Calculated properties

a learned potential, harmonic, on a structure that the potential relaxed and DFT didn't run on intermetallic K2Ga3 (I4/mmm) finished: MLIP ratio of the top to the bottom of the first phonon gap (1 if gapless) = 1, ZPE (MLIP) = 21.7 meV/atom, MLIP vibrational entropy S_vib at 298 K = 214.5 J/(mol K)
a learned potential, harmonic, on a structure that the potential relaxed and DFT didn't run on lithium palladium hydride (Li2PdH6) (Fm-3m), element: Li finished: MLIP ratio of the top to the bottom of the first phonon gap (1 if gapless) = 2.08, ZPE (MLIP) = 147.4 meV/atom, MLIP vibrational entropy S_vib at 298 K = 124.2 J/(mol K), average vibrational frequency of Li from a machine-learning potential = 232 cm^-1, single-axis rms vibrational amplitude of lithium at 298 K with a machine learning interatomic potential = 0.161 Å
a learned potential, harmonic, on a structure that the potential relaxed and DFT didn't run on calcium silver magnesium oxide (CaAg4MgO4) (C2221) finished: MLIP ratio of the top to the bottom of the first phonon gap (1 if gapless) = 1.13, ZPE (MLIP) = 49.7 meV/atom, MLIP vibrational entropy S_vib at 298 K = 281 J/(mol K)
a learned potential, harmonic, on a structure that the potential relaxed and DFT didn't run on RuVO5 (P2/c) finished: MLIP ratio of the top to the bottom of the first phonon gap (1 if gapless) = 1.01, ZPE (MLIP) = 77.2 meV/atom, MLIP vibrational entropy S_vib at 298 K = 106.4 J/(mol K)
a learned potential, harmonic, on a structure that the potential relaxed and DFT didn't run on magnesium mercury selenide (Mg2HgSe3) (Cc) finished: MLIP ratio of the top to the bottom of the first phonon gap (1 if gapless) = 1.52, ZPE (MLIP) = 31.0 meV/atom, MLIP vibrational entropy S_vib at 298 K = 224.4 J/(mol K)
a learned potential, harmonic, on a structure that the potential relaxed and DFT didn't run on La6YCd (R32) finished: MLIP ratio of the top to the bottom of the first phonon gap (1 if gapless) = 1, ZPE (MLIP) = 13.6 meV/atom, MLIP vibrational entropy S_vib at 298 K = 422.4 J/(mol K)
PET-MAD, harmonic, on a structure that the potential relaxed and DFT didn't run on lutetium gallium oxide (LuGa3O6) (P2/m) finished: MLIP ratio of the top to the bottom of the first phonon gap (1 if gapless) = 1, ZPE (MLIP) = 67.1 meV/atom, MLIP vibrational entropy S_vib at 298 K = 192 J/(mol K)
a learned potential, harmonic, on a structure that the potential relaxed and DFT didn't run on PbBi6O4(PO4)4 (P-1) finished: MLIP ratio of the top to the bottom of the first phonon gap (1 if gapless) = 1.52, ZPE (MLIP) = 74.9 meV/atom, MLIP vibrational entropy S_vib at 298 K = 704 J/(mol K)
a learned potential, harmonic, on a structure that the potential relaxed and DFT didn't run on lead yttrium copper sulfide (PbYCuS3) (Pnma), element: Pb finished: MLIP ratio of the top to the bottom of the first phonon gap (1 if gapless) = 1.09, ZPE (MLIP) = 31.2 meV/atom, MLIP vibrational entropy S_vib at 298 K = 215.4 J/(mol K), average vibrational frequency of Pb from a machine-learning potential = 51 cm^-1, single-axis rms vibrational amplitude of lead at 298 K with a machine learning interatomic potential = 0.155 Å
a learned potential, harmonic, on a structure that the potential relaxed and DFT didn't run on NiIr7Si4 (Pm) finished: MLIP ratio of the top to the bottom of the first phonon gap (1 if gapless) = 1.13, ZPE (MLIP) = 37.8 meV/atom, MLIP vibrational entropy S_vib at 298 K = 365 J/(mol K)
a learned potential, harmonic, on a structure that the potential relaxed and DFT didn't run on intermetallic Ti6CuGa (P4/mmm) finished: MLIP ratio of the top to the bottom of the first phonon gap (1 if gapless) = 1, ZPE (MLIP) = 34.9 meV/atom, MLIP vibrational entropy S_vib at 298 K = 238.4 J/(mol K)
a learned potential, harmonic, on a structure that the potential relaxed and DFT didn't run on intermetallic BaPtPb3 (I4mm), element: Ba finished: MLIP ratio of the top to the bottom of the first phonon gap (1 if gapless) = 1, ZPE (MLIP) = 15.0 meV/atom, MLIP vibrational entropy S_vib at 298 K = 257.5 J/(mol K), average vibrational frequency of Ba from a machine-learning potential = 70 cm^-1, single-axis rms vibrational amplitude of barium at 298 K with a machine learning interatomic potential = 0.127 Å
a learned potential, harmonic, on a structure that the potential relaxed and DFT didn't run on CdSnAsP (I212121), element: Sn finished: MLIP ratio of the top to the bottom of the first phonon gap (1 if gapless) = 1.12, ZPE (MLIP) = 32.8 meV/atom, MLIP vibrational entropy S_vib at 298 K = 141.6 J/(mol K), average vibrational frequency of Sn from a machine-learning potential = 138 cm^-1, single-axis rms vibrational amplitude of tin at 298 K with a machine learning interatomic potential = 0.098 Å
PET-MAD, harmonic, on a structure that the potential relaxed and DFT didn't run on zinc aluminum tin oxide (ZnAl2SnO6) (Cm) finished: MLIP ratio of the top to the bottom of the first phonon gap (1 if gapless) = 1, ZPE (MLIP) = 77.6 meV/atom, MLIP vibrational entropy S_vib at 298 K = 151 J/(mol K)
PET-MAD, harmonic, on a structure that the potential relaxed and DFT didn't run on tin iridium sulfide (SnIrS4) (C2/m) finished: MLIP ratio of the top to the bottom of the first phonon gap (1 if gapless) = 1.02, ZPE (MLIP) = 39.9 meV/atom, MLIP vibrational entropy S_vib at 298 K = 171.6 J/(mol K)
a learned potential, harmonic, on a structure that the potential relaxed and DFT didn't run on nickel aluminum germanide (NiAl8Ge) (P4/mmm) finished: MLIP ratio of the top to the bottom of the first phonon gap (1 if gapless) = 1, ZPE (MLIP) = 36.7 meV/atom, MLIP vibrational entropy S_vib at 298 K = 295 J/(mol K)
PET-OMat, harmonic, on a structure that the potential relaxed and DFT didn't run on scandium silicide (Sc4Si3) (C2/c) finished: MLIP ratio of the top to the bottom of the first phonon gap (1 if gapless) = 1.02, ZPE (MLIP) = 40.2 meV/atom, MLIP vibrational entropy S_vib at 298 K = 188.3 J/(mol K)
PET-MAD, harmonic, on a structure that the potential relaxed and DFT didn't run on BiGeS4 (P21212) finished: MLIP ratio of the top to the bottom of the first phonon gap (1 if gapless) = 1.1, ZPE (MLIP) = 36.6 meV/atom, MLIP vibrational entropy S_vib at 298 K = 206.4 J/(mol K)
PET-MAD, harmonic, on a structure that the potential relaxed and DFT didn't run on lanthanum magnesium germanide (La2Mg3Ge3) (Pnma) finished: MLIP ratio of the top to the bottom of the first phonon gap (1 if gapless) = 1.08, ZPE (MLIP) = 29.1 meV/atom, MLIP vibrational entropy S_vib at 298 K = 282.4 J/(mol K)
a learned potential, harmonic, on a structure that the potential relaxed and DFT didn't run on InGaAl2Bi3As (Cm) finished: MLIP ratio of the top to the bottom of the first phonon gap (1 if gapless) = 1.1, ZPE (MLIP) = 28.2 meV/atom, MLIP vibrational entropy S_vib at 298 K = 319.2 J/(mol K)
PET-MAD, harmonic, on a structure that the potential relaxed and DFT didn't run on Rh3SbTe5 (Pm) finished: MLIP ratio of the top to the bottom of the first phonon gap (1 if gapless) = 1, ZPE (MLIP) = 26.3 meV/atom, MLIP vibrational entropy S_vib at 298 K = 330.3 J/(mol K)
PET-MAD, harmonic, on a structure that the potential relaxed and DFT didn't run on lithium niobium oxide (Li2Nb3O3) (Cm) finished: MLIP ratio of the top to the bottom of the first phonon gap (1 if gapless) = 1, ZPE (MLIP) = 61.2 meV/atom, MLIP vibrational entropy S_vib at 298 K = 155.2 J/(mol K)
a learned potential, harmonic, on a structure that the potential relaxed and DFT didn't run on tantalum gallium germanide (TaGa2Ge2) (Pmma) finished: MLIP ratio of the top to the bottom of the first phonon gap (1 if gapless) = 1, ZPE (MLIP) = 31.1 meV/atom, MLIP vibrational entropy S_vib at 298 K = 170.5 J/(mol K)
a learned potential, harmonic, on a structure that the potential relaxed and DFT didn't run on AlCrV2O8 (P-1) finished: MLIP ratio of the top to the bottom of the first phonon gap (1 if gapless) = 1.01, ZPE (MLIP) = 82.5 meV/atom, MLIP vibrational entropy S_vib at 298 K = 174 J/(mol K)